Computed values

Crystal  Symmetry  Method  Result
Pt₅TiMg₄  P4/mmm, tetragonal  r2SCAN meta-GGA  interband ε2 (3 eV) 12; interband ε2 (5 eV) 7.2
rhodium diantimonide (RhSb₂)  Pnnm, orthorhombic  r2SCAN meta-GGA  interband ε2 (0.5 eV) 3.9; interband ε2 (0.75 eV) 4.3; interband ε2 (1 eV) 9.1; interband ε2 (1.25 eV) 13; interband ε2 (1.5 eV) 15; interband ε2 (2 eV) 14
ZnPtRh  Cm, monoclinic  r2SCAN meta-GGA  interband ε2 (0.5 eV) 119; interband ε2 (0.75 eV) 78; interband ε2 (1 eV) 50; interband ε2 (1.25 eV) 37; interband ε2 (1.5 eV) 28; interband ε2 (2 eV) 21
NiZr₄N₂  Cmcm, orthorhombic  r2SCAN meta-GGA  interband ε2 (0.5 eV) 56; interband ε2 (0.75 eV) 39; interband ε2 (1 eV) 30; interband ε2 (1.25 eV) 23; interband ε2 (1.5 eV) 19; interband ε2 (2 eV) 16
ZnPtCa₂  Amm2, orthorhombic  r2SCAN meta-GGA  interband ε2 (0.5 eV) 42; interband ε2 (0.75 eV) 35; interband ε2 (1 eV) 26; interband ε2 (1.25 eV) 21; interband ε2 (1.5 eV) 14; interband ε2 (2 eV) 11
Rh₆VNb  P4/mmm, tetragonal  r2SCAN meta-GGA  interband ε2 (0.5 eV) 26; interband ε2 (0.75 eV) 49; interband ε2 (1 eV) 65; interband ε2 (1.25 eV) 64; interband ε2 (1.5 eV) 64; interband ε2 (2 eV) 53
Ir₂RhMg  Imma, orthorhombic  r2SCAN meta-GGA  interband ε2 (3 eV) 11; interband ε2 (5 eV) 6.3
Mo₅W₆V  Immm, orthorhombic  r2SCAN meta-GGA  interband ε2 (3 eV) 24; interband ε2 (5 eV) 24
Ni₇Nd₂P₄  Pmn2₁, orthorhombic  r2SCAN meta-GGA  interband ε2 (0.5 eV) 76; interband ε2 (0.75 eV) 42; interband ε2 (1 eV) 31; interband ε2 (1.25 eV) 27; interband ε2 (1.5 eV) 21; interband ε2 (2 eV) 14
Ga₂RhMgBa  P4/mmm, tetragonal  r2SCAN meta-GGA  interband ε2 (3 eV) 18; interband ε2 (5 eV) 5.4
HgTl₈O₄  C2/m, monoclinic  r2SCAN+rVV10  interband ε2 (0.5 eV) 0.06; interband ε2 (0.75 eV) 2.7; interband ε2 (1 eV) 5.3; interband ε2 (1.25 eV) 6.9; interband ε2 (1.5 eV) 7.6; interband ε2 (2 eV) 7.8
NiGaTe  R-3m  r2SCAN+rVV10  interband ε2 (3 eV) 12; interband ε2 (5 eV) 9.2
Nb4GeC2P  P-6m2  r2SCAN meta-GGA  interband ε2 (3 eV) 15; interband ε2 (5 eV) 11
Cu₃SeS  P6₃mc, hexagonal  r2SCAN meta-GGA  interband ε2 (3 eV) 4.6; interband ε2 (5 eV) 6.6
InY₃Te  P2₁/m, monoclinic  r2SCAN+rVV10  interband ε2 (0.5 eV) 52; interband ε2 (0.75 eV) 31; interband ε2 (1 eV) 22; interband ε2 (1.25 eV) 20; interband ε2 (1.5 eV) 18; interband ε2 (2 eV) 12
InRuLa₄  F-43m, cubic  r2SCAN meta-GGA  interband ε2 (0.5 eV) 104; interband ε2 (0.75 eV) 61; interband ε2 (1 eV) 46; interband ε2 (1.25 eV) 35; interband ε2 (1.5 eV) 30; interband ε2 (2 eV) 24